AMSET without the carriers' screening of phonons (r²SCAN's bands fitted to HSE06's, with spin-orbit coupling) gives La₃AlTe₆ (space group Cmc2₁) (temperature: 900, bands: hse06, carriers: holes, doping: 19) a p-type Seebeck coefficient S (10¹⁹ cm⁻³, 900 K, AMSET) of 475 μV/K, a maximum p-type power factor at 900 K from AMSET of 3.3 μW/(cm K²), a p-type PF_max (AMSET, best axis, 900 K) of 3.7 μW/(cm K²), a p-type power factor anisotropy at 900 K (AMSET, best-axis peak over worst-axis value at the same doping) of 1.3 and a maximum p-type thermoelectric figure of merit at 900 K (assumed κL) of 0.27.